Computed values

Mg₂Zn₄S₃Te₃ in P3m1 / r²SCAN / lowest optical phonon frequency at Γ (imaginary shown as negative): 27.60 cm⁻¹ / Tr(κ_L)/3 at 300 K: 5.378 W m⁻¹ K⁻¹ / 300 K lattice thermal conductivity (LTC) transverse to the c axis: 6.418 W m⁻¹ K⁻¹ / directionally averaged lattice thermal conductivity at 300 K without isotope scattering: 5.536 W m⁻¹ K⁻¹
RbBiTe₂ in R-3m, at a temperature of 300 K / r2SCAN+rVV10 / percentage ratio of third-order to harmonic forces under classical thermal sampling: 25 / four-phonon share of heat-carrying phonon scattering in per cent: 12 / percentage contribution of tunneling to thermal conductivity: 8
YNb2Ge2 in I4/mmm, on the lattice of YV2Ge2 / r²SCAN / lowest optical phonon frequency at Γ (imaginary shown as negative): 160.5 cm⁻¹
melt-quenched amorphous Si₀.₅₅Al₀.₄₅O₁.₂₉₁N₀.₃₂₃ / r²SCAN (remark: a learned potential made the glass) / static dielectric constant: 6.81
BaAg₂SnTeS₃ in P1 / r2SCAN and r2SCAN+rVV10 (remark: signs depend on the cell's orientation) / electro-optic tensor element r42: -3.34 pm/V / electro-optic tensor element r52: -3.18 pm/V / electro-optic tensor element r22: 2.93 pm/V / electro-optic tensor element r51: 2.68 pm/V / electro-optic tensor element r31: -2.32 pm/V / electro-optic tensor element r12: 1.93 pm/V
Co3MnO8 in R-3m / r2SCAN+U+rVV10 shifted to the HSE06 gap / theoretical absorption edge offset above E_g: 0.15 eV / direct optical absorption onset E_onset at 10 μm⁻¹: 2.96 eV / direct optical absorption coefficient α at λ = 589 nm: 0.00 per μm / η_max of an ideal 0.5 μm thick solar cell (direct transitions only): 11.5 %
Ta3Co4Ge2Si2 in Immm / r²SCAN / formation energy: -0.42 eV/atom
BaIrTeO₆ in P312 / r2SCAN and HSE06 / ε_inf: 3.90 / lattice contribution to the static dielectric constant: 5.94 / refr. index: 1.98 / birefringence: 0.340 / sub-bandgap reflectance: 0.108 / optical polarizability: 16.4 Å³ per formula unit